revTPSS gives Pd9In2Sn (P-3m1) (remark: doubtful: it includes the strain energy of another functional's geometry) an alloy formation enthalpy from the Pm3̄m parent compounds Pd₃Sn and Pd₃In of 0.570 meV/atom.